r²SCAN predicts that GaZn₂Mg₃ (No. 123) has a resistivity times mean free path along worst axis of 8.92 ×10⁻¹⁶ Ω m².
r²SCAN predicts that ordered LaZn₂Ge₀.₅Si₁.₅ (No. 115) has a resistivity times mean free path along worst axis of 90.1 ×10⁻¹⁶ Ω m².